| crystal | space group | system | experiment | functional | remark | result |
|---|---|---|---|---|---|---|
| orthorhombic TiGe2(111) covered by trigonal Ta2C(10-10) | - | - | - | r²SCAN+rVV10 | - | work of separation 3.53 J/m²; shortest nearest-neighbor distance across the interface 2.16 angstrom; work function of Ta2C minus that of TiGe2 -0.589 eV |
| Y3Pd7P4 | C2/m | - | - | r²SCAN | - | ε_2^inter(0.5 eV) 45; ε_2^inter(0.75 eV) 29; ε_2^inter(1 eV) 24; ε_2^inter(1.25 eV) 21; ε_2^inter(1.5 eV) 17; ε_2^inter(2 eV) 14 |
| Ca2IrCuN | P4/mmm | - | - | r²SCAN | - | ε_2^inter(0.5 eV) 16; ε_2^inter(0.75 eV) 10; ε_2^inter(1 eV) 15; ε_2^inter(1.25 eV) 24; ε_2^inter(1.5 eV) 17; ε_2^inter(2 eV) 12 |
| Ba2NiFe10Sn2O22 | #164 | - | - | r²SCAN+U | - | calculated direct band gap deformation potential ∂E_g,dir/∂ln V 3.41 eV; logarithmic volume derivative of the magnetic moment 0.07; incompressibility K 144 GPa |
| ScZrPdCu | #216 | - | - | r²SCAN | - | Sc 3d orbital occupancy per atom 1.8; occupied Sc 3d band centre relative to E_F -2.29 eV; Zr 4d orbital occupancy per atom 3.2; occupied Zr 4d band centre relative to E_F -2.26 eV; Pd 4d orbital occupancy per atom 9.2; occupied Pd 4d band centre relative to E_F -3.94 eV |
| amorphous Ga2O3 on GaN | - | - | the interface of GaN with Ga2O3: valence band offset 1 eV (GaN's edge is the higher, electron-beam evaporated Ga2O3, XPS) | r²SCAN with hybrid band edges | a learned potential made the glass | valence-edge offset (barrier for holes) 1.084 eV |
| Ca4Pd3 | #12 | - | - | r²SCAN | - | Re(ε) at 633 nm -6.2; ε″(633 nm) 7.1 |
| MgPd3Cu2 | P-3m1 | - | - | GGA-PBEsol | without LO-TO splitting | highest phonon wavenumber at q = 0 (without LO–TO splitting) 311 cm⁻¹ |
| Y2TeO6 | P321 | - | - | r²SCAN | - | D_calc 5.42 g/cc; decomposition energy (negative if stable) 12 meV atom⁻¹; cohesive energy 5.84 eV/atom |
| Sr3TiRuO7 | I4mm | - | - | r²SCAN | doubtful | spin polarization ratio near the Fermi energy -68.66 % |
| MgGaSb | #62 | - | - | r²SCAN | - | square root of the per-axis mean-square displacement (MSD) of Mg at 298 K 0.150 angstrom; square root of the per-axis mean-square displacement (MSD) of Ga at 298 K 0.158 angstrom; square root of the per-axis mean-square displacement (MSD) of Sb at 298 K 0.130 angstrom |
| Ba2Zn4InSn3 | #115 | - | - | r²SCAN | - | minimum zinc–tin bond distance d_min 2.69 angstrom; minimum zinc–indium bond distance d_min 2.83 angstrom; minimum barium–tin bond distance d_min 3.57 angstrom |
| SrNiRuGa2 | #119 | - | - | r²SCAN | - | shear modulus of elasticity 40.7 GPa; tensile modulus 102 GPa; Poisson's ratio (μ) 0.25; D_calc 6.84 g/cc; incompressibility K 67.0 GPa; A_U 0.36 |
| NaBiF6 (sodium hexafluorobismuthate) | #148 | - | - | r²SCAN | - | Fröhlich coupling constant α for electrons 5.38; electron polaron binding energy E_p 220 meV; electron-polaron mass m_pol 6.2 m_0; average longitudinal optical (LO) phonon energy 38 meV |
| BeCdSn2As4 | I-42m | - | - | GW (G0W0@r²SCAN) | - | calculated E_g^dir 0.67 eV; Z_VBM 0.73; spectral weight of the quasiparticle peak at the CBM 0.74; calculated band gap with SOC 0.57 eV; calculated E_g^dir (with SOC) 0.57 eV |
| ordered Sn0.5Ge1.5Pb3 | #119 | - | - | GGA-PBEsol | - | minimum optical phonon frequency ω_min at the Γ point (imaginary modes negative) 11.13 cm⁻¹ |
| TaMoRuCo4Rh | #38 | +1.5% axial strain in the [100] direction | - | r²SCAN | - | average volume per atom 12.5 Å³/atom |
| GdAl2(100) surface | #227 | Gd termination above 2 Al | - | r²SCAN | - | work function φ 2.64 eV |
| Cu8SiSe6 | Pmn21 | Al on Si's site | - | r²SCAN with HSE06 band edges | By its imaginary polar vibration the perfect crystal would distort at 0 K, and these numbers are for the undistorted form | acceptor ionization energy (0/-) 0.03 eV; (0/-) defect level below the bottom of the conduction band 1.26 eV |
| Zr3VF15 | #167 | - | - | r²SCAN+U | - | DOS effective mass m_d* of the conduction band 13 m_0; effective conduction band density of states (300 K) 1.1e+21 cm⁻³; energy separation to the next conduction band of the same spin 0.00 eV; E_CBM(opposite spin) − E_CBM 1.11 eV; m_h 48 m_0; density of states effective mass of holes 22 m_0 |
| Y3In | #221 | - | - | r²SCAN | - | reflectivity for light of wavelength 450 nm 41 %; reflectivity for light of wavelength 550 nm 52 %; reflectivity for light of wavelength 633 nm 63 %; reflectivity for light of wavelength 650 nm 64 % |
| Sr2FeO3 | #71 | T = 600 K | - | r²SCAN+U | - | third- to second-order force ratio F_3/F_2 in percent at classical thermal displacements 23; Γ_4ph as a percentage of Γ_total for heat-carrying phonons 12; 100 × κ_C/(κ_P + κ_C) 12 |
| SrMgZn2Ga2 | #164 | - | - | HSE | - | minimum optical phonon frequency ω_min at the Γ point (imaginary modes negative) 50.10 cm⁻¹ |
| MgCuAl | #38 | - | - | r²SCAN | - | Cu 3d projected DOS at the Fermi level (states/eV per Cu atom) 0.059; Al 3p projected DOS at the Fermi level (states/eV per Al atom) 0.28 |